Calculated properties

| Compound | Space group | measured | Method | Result |
|---|---|---|---|---|
| AlB2-type vanadium diboride | P6/mmm | Young's modulus 510 GPa | BEEF-vdW | modulus of elasticity in shear (isotropic) 244 GPa; Young's modulus of a randomly oriented polycrystal 571 GPa; isotropic transverse contraction ratio 0.167; elastic stiffness c11 684 GPa; elastic stiffness c12 118 GPa; elastic stiffness c13 127 GPa |
| C13H14ClN5 | P-1 | - | r²SCAN+rVV10 | average net Bader charge per C atom 0.36 e; average net Bader charge per H atom 0.06 e; average net Bader charge per N atom -1.04 e; average net Bader charge per Cl atom -0.25 e |
| NiSnS | P213 | - | r²SCAN+rVV10 | Wulff shape elongation 1; flatness of the equilibrium crystal habit 1; fraction of the Wulff shape covered by the predominant {hkl} family 30 %; ⟨γ⟩_Wulff 1.079 J/m2; 5 nm particle formation energy -0.323 eV/atom; equilibrium morphology sphericity 0.97 |
| InGa7N8 | Cm | - | r2SCAN meta-GGA | Vzz(In) 1.51 ×10²¹ V/m²; In quadrupolar asymmetry parameter ηQ 0.34; size of the In NMR quadrupolar coupling CQ 28.1 MHz; highest ν_NQR(In) 4.64 MHz |